Simulation summary

- AsBaHMg (P4/nmm, no. 129): DFT-PBEsol cell volume V 177.9 Å³, number of formula units Z 2, volume per atom 22.23 Å³
- CrHfN2 (P-3m1, no. 164): MACE-MPA-0 (machine-learned potential) cell volume V (4 atoms) 42.71 Å³